Simulation summary

formula  symmetry  theory  result
As1 Cl3 O2  Cc  r2SCAN meta-GGA  volume of the conventional unit cell (24 atoms) 615.8 Å³
Be1 Cd3 Se4  I-42m  r2SCAN meta-GGA  unit cell volume 405.6 Å³; number of formula units Z 2
Ce1 O1 S1  F-43m  PBE+D3(BJ)  unit cell volume (12 atoms) 222.3 Å³; volume per atom 18.52 Å³
Mo2 O11 V2  R-3m  r2SCAN+rVV10  volume of the conventional unit cell (hexagonal axes, 45 atoms) 616.0 Å³
Ge3 Ni1 Pt2 Zr3  P3m1  PET-OMat-S+D3(BJ) (machine-learned potential)  cell volume (9 atoms) 165.7 Å³
delafossite CuCoO<sub>2</sub>  R-3m  GGA-PBEsol  volume of the unit cell (hexagonal axes) 115.9 Å³; number of atoms in the cell 12
AgNb3S6  P63/mcm  r2SCAN meta-GGA  unit-cell volume 397.2 Å³; number of atoms in the cell 20
C1 Cl2 O1 S1  P2<sub>1</sub>/c  r2SCAN+D3(BJ)  cell volume 427.2 Å³; number of formula units Z 4
Co6 Ta1 Ti1  Pmm2  PET-OMat-S (machine-learned potential)  unit cell volume 95.11 Å³; number of formula units Z 1; volume per atom 11.89 Å³
Al1 Fe1 Y1  P-62m  r2SCAN meta-GGA  cell volume (Z = 3) 172.3 Å³; volume per atom 19.15 Å³
2H-LiNbS2  P63/mmc  GGA-PBEsol  unit cell volume (8 atoms) 123.4 Å³
Cu1 Mg6 Si1  Amm2  r2SCAN meta-GGA  volume of the unit cell 312.3 Å³; number of formula units Z 2